Calculated properties

Formula, Space group, Case, Theory, Remark, Result, measured
Sm2O2CN2, "P-3m1, trigonal", -, DFT (r2SCAN), -, isochoric heat capacity C_V at T = 50 K 21.7 J/(mol K); isochoric heat capacity C_V at T = 100 K 60.2 J/(mol K); isochoric heat capacity C_V at T = 200 K 105.7 J/(mol K); isochoric heat capacity C_V at T = 298 K 128.1 J/(mol K); isochoric heat capacity C_V at T = 600 K 154.0 J/(mol K); isochoric heat capacity C_V at T = 1000 K 165.2 J/(mol K), -
BiHf, "P213, cubic", -, DFT (r2SCAN), -, energy above the convex hull 23 meV atom⁻¹; atomization energy per atom 4.55 eV/atom; density of states at the Fermi energy 0.42 per eV per atom; γ_band 2.00 mJ/(mol K²); ρ_calc 13.48 g/cm^3; energy of formation including the spin-orbit interaction -0.194 eV/atom, -
Ca2AgTaO6, P21/m, -, "a learned potential, harmonic, at constant volume, without any electrons' part, on a structure that the potential relaxed and DFT didn't", -, harmonic vibrational heat capacity at T = 298 K using a machine-learning force field (MLFF) 195 J/(mol K), -
SnAg3Ba3, "C2/m, monoclinic", -, DFT (r2SCAN), -, energy above the convex hull 96 meV atom⁻¹; atomization energy per atom 2.95 eV/atom; density of states at the Fermi energy 0.50 per eV per atom; γ_band 8.19 mJ/(mol K²); ρ_calc 5.72 g/cm^3; energy of formation including the spin-orbit interaction -0.378 eV/atom, -
NbTiSi2As2, "P4mm, tetragonal", -, DFT (r2SCAN), -, energy above the convex hull 16 meV atom⁻¹; atomization energy per atom 5.02 eV/atom; density of states at the Fermi energy 0.31 per eV per atom; γ_band 4.38 mJ/(mol K²); ρ_calc 6.02 g/cm^3, -
Al4NiSc2Si2, -, "thin (001)-oriented layer, film thickness ~9 Å, plane indexed on the ordered lattice", PBEsol+DMFT, -, electronic specific heat coefficient 13.032 mJ/(mol K²), -
PtCaSbO6, "P-31c, trigonal", -, DFT (r2SCAN), -, phonon entropy at 50 K 12.6 J/(mol K); phonon entropy at 100 K 43.2 J/(mol K); phonon entropy at 200 K 111.6 J/(mol K); phonon entropy at 298 K 171.9 J/(mol K); phonon entropy at 600 K 306.0 J/(mol K); phonon entropy at 1000 K 414.9 J/(mol K), -
Al2TeS4, I4/m, -, DFT (r2SCAN), -, phonon entropy at 50 K 19.6 J/(mol K); phonon entropy at 100 K 60.9 J/(mol K); phonon entropy at 200 K 135.1 J/(mol K); phonon entropy at 298 K 191.8 J/(mol K); phonon entropy at 600 K 304.5 J/(mol K); phonon entropy at 1000 K 391.3 J/(mol K), -
PtNiFe, "Cc, monoclinic", -, DFT (r2SCAN), -, energy above the convex hull 81 meV atom⁻¹; atomization energy per atom 5.19 eV/atom; density of states at the Fermi energy 0.68 per eV per atom; γ_band 4.80 mJ/(mol K²); ρ_calc 13.35 g/cm^3; energy of formation including the spin-orbit interaction -0.187 eV/atom, -
Nb4Ba5LiO15, "R-3m, rhombohedral", -, DFT (r2SCAN), -, energy above the convex hull 2 meV atom⁻¹; atomization energy per atom 6.34 eV/atom; density of states at the Fermi energy 0.11 per eV per atom; γ_band 6.5 mJ/(mol K²); ρ_calc 6.23 g/cm^3, -
In4Ir2Sc3, "P-6, hexagonal", -, DFT (r2SCAN), -, energy above the convex hull 0.0 meV atom⁻¹; atomization energy per atom 4.69 eV/atom; density of states at the Fermi energy 0.41 per eV per atom; γ_band 8.64 mJ/(mol K²); ρ_calc 9.00 g/cm^3; energy of formation including the spin-orbit interaction -0.699 eV/atom, -
Mn2WSi, "Cmmm, orthorhombic", -, PBEsol+DMFT, -, electronic specific heat coefficient 4.248 mJ/(mol K²), -
Hf3Re2Tl, P4/mmm, -, DFT (r2SCAN), -, energy above the convex hull 0.0 meV atom⁻¹; atomization energy per atom 6.34 eV/atom; density of states at the Fermi energy 0.41 per eV per atom; γ_band 5.82 mJ/(mol K²); ρ_calc 16.13 g/cm^3; energy of formation including the spin-orbit interaction -0.303 eV/atom, -
Si, Ia-3, at 2 GPa, DFT (r2SCAN), -, min. optical phonon freq. at Γ (imag. as negative) 173.7 1/cm; heat capacity at constant pressure (300 K) 20.13 J/(mol K); S_298.15 19.81 J/(mol K), "Si (Fd-3m) at ambient pressure: standard entropy 18.7 J/(mol K) (298.2 K, heat capacity integration); Si (fcc, Fd-3m) at ambient pressure: heat capacity 19.7 J/(mol K) (293 K)"
GaCr3, "Pm-3n, cubic", -, DFT (r2SCAN), -, specific heat c at T = 300 K 0.426 kJ/(kg K); electronic contribution to the heat capacity 1.2 J/(mol K), -
Ba2Pd6SnAs, R-3m, -, DFT (r2SCAN), -, energy above the convex hull 33 meV atom⁻¹; atomization energy per atom 4.17 eV/atom; density of states at the Fermi energy 0.43 per eV per atom; γ_band 10.1 mJ/(mol K²); ρ_calc 7.99 g/cm^3; energy of formation including the spin-orbit interaction -0.681 eV/atom, -
magnesium bromide (MgBr2), "P-3m1, trigonal", -, r²SCAN+rVV10, -, isochoric heat capacity C_V at T = 50 K 27.3 J/(mol K); isochoric heat capacity C_V at T = 100 K 51.3 J/(mol K); isochoric heat capacity C_V at T = 200 K 66.9 J/(mol K); isochoric heat capacity C_V at T = 298 K 71.1 J/(mol K); isochoric heat capacity C_V at T = 600 K 73.8 J/(mol K); isochoric heat capacity C_V at T = 1000 K 74.4 J/(mol K), heat capacity 17.52 cal/(mol K)
AgScLa, "P4/nmm, tetragonal", -, DFT (r2SCAN), -, energy above the convex hull 11 meV atom⁻¹; atomization energy per atom 3.79 eV/atom; density of states at the Fermi energy 0.94 per eV per atom; γ_band 6.60 mJ/(mol K²); ρ_calc 5.94 g/cm^3, -
Al4Au2La3, "C2/m, monoclinic", -, DFT (r2SCAN), -, energy above the convex hull 62 meV atom⁻¹; atomization energy per atom 4.33 eV/atom; density of states at the Fermi energy 0.74 per eV per atom; γ_band 15.66 mJ/(mol K²); ρ_calc 6.94 g/cm^3; energy of formation including the spin-orbit interaction -0.688 eV/atom, -
Ti5ON4, "Immm, orthorhombic", -, DFT (r2SCAN), -, energy above the convex hull 35 meV atom⁻¹; atomization energy per atom 6.62 eV/atom; density of states at the Fermi energy 0.50 per eV per atom; γ_band 11.8 mJ/(mol K²); ρ_calc 5.42 g/cm^3, -
Sr2AlGe3, Pnma, -, DFT (r2SCAN), -, energy above the convex hull 6 meV atom⁻¹; atomization energy per atom 3.72 eV/atom; density of states at the Fermi energy 0.21 per eV per atom; γ_band 3.00 mJ/(mol K²); ρ_calc 4.53 g/cm^3, -
Sc5Pt2Te2, Cmce, -, DFT (r2SCAN), -, energy above the convex hull 0.0 meV atom⁻¹; atomization energy per atom 5.26 eV/atom; density of states at the Fermi energy 0.61 per eV per atom; γ_band 12.96 mJ/(mol K²); ρ_calc 7.14 g/cm^3; energy of formation including the spin-orbit interaction -1.253 eV/atom, -
SnHgS, "Cmcm, orthorhombic", -, r²SCAN+rVV10, -, energy above the convex hull 83 meV atom⁻¹; atomization energy per atom 2.69 eV/atom; density of states at the Fermi energy 0.07 per eV per atom; γ_band 0.51 mJ/(mol K²); ρ_calc 7.42 g/cm^3; energy of formation including the spin-orbit interaction -0.246 eV/atom, -
LaYPt4, F-43m, -, DFT (r2SCAN), -, energy above the convex hull 41 meV atom⁻¹; atomization energy per atom 6.28 eV/atom; density of states at the Fermi energy 0.25 per eV per atom; γ_band 3.48 mJ/(mol K²); ρ_calc 14.45 g/cm^3; energy of formation including the spin-orbit interaction -1.131 eV/atom, -
RhRuBaGe2, "I-4m2, tetragonal", -, DFT (r2SCAN), -, energy above the convex hull 0.0 meV atom⁻¹; atomization energy per atom 4.99 eV/atom; density of states at the Fermi energy 0.37 per eV per atom; γ_band 4.35 mJ/(mol K²); ρ_calc 7.64 g/cm^3, -
Pt3TaCa2Si4, "P-4m2, tetragonal", -, DFT (r2SCAN), -, energy above the convex hull 72 meV atom⁻¹; atomization energy per atom 5.66 eV/atom; density of states at the Fermi energy 0.39 per eV per atom; γ_band 9.1 mJ/(mol K²); ρ_calc 8.90 g/cm^3; energy of formation including the spin-orbit interaction -0.871 eV/atom, -
InPdPtY, "F-43m, cubic", -, PBEsol+DMFT, -, electronic specific heat coefficient 4.500 mJ/(mol K²), -
Te0.48Ge0.23Sb0.18Se0.11 glass, -, -, r²SCAN+rVV10, a learned potential made the glass, S_vib(300 K) 5.66 k_B per atom; ZPE 19.9 meV atom⁻¹, -
Ir3RuNi2Ba3As6, "F222, orthorhombic", -, PBEsol+DMFT, -, electronic specific heat coefficient 30.13 mJ/(mol K²), -
ordered In0.5Ga0.5N, "P-4m2, tetragonal", -, PET-OMAD-S (machine-learned potential), -, direction-averaged CLTE at 300 K 4.363 ppm/K; mean Gruneisen parameter ⟨γ⟩ (300 K) 0.849; heat capacity at constant pressure (300 K) 37.88 J/(mol K); S_298.15 40.08 J/(mol K), -
VO(SeO3)·H2O, "P-1, triclinic", -, r²SCAN+U+rVV10, -, isochoric heat capacity C_V at T = 50 K 22.5 J/(mol K); isochoric heat capacity C_V at T = 100 K 62.1 J/(mol K); isochoric heat capacity C_V at T = 200 K 116.1 J/(mol K); isochoric heat capacity C_V at T = 298 K 146.7 J/(mol K); isochoric heat capacity C_V at T = 600 K 184.5 J/(mol K); isochoric heat capacity C_V at T = 1000 K 200.7 J/(mol K), -
AlCu2BS4, "I-4, tetragonal", -, DFT (r2SCAN), -, isochoric heat capacity C_V at T = 50 K 33.6 J/(mol K); isochoric heat capacity C_V at T = 100 K 78.4 J/(mol K); isochoric heat capacity C_V at T = 200 K 136.8 J/(mol K); isochoric heat capacity C_V at T = 298 K 164.0 J/(mol K); isochoric heat capacity C_V at T = 600 K 188.8 J/(mol K); isochoric heat capacity C_V at T = 1000 K 196.0 J/(mol K), -